## tetragonal perovskite PTO, temperature: 300, bands: hse06, carriers: holes, doping: 19
phonons at Γ and the response to a field (r2SCAN+rVV10) results
total (electronic + ionic) dielectric constant passed to AMSET: 68.9
effective polar phonon energy: 62 meV